Simulation summary

When moncheite (platinum ditelluride) is calculated with r²SCAN, the phonon energy below which half of the resistivity at 77 K lies is 12 meV. We ran r²SCAN on CaLaMg (P4/nmm) and found that its states at the Fermi level is 0.82 per eV per atom.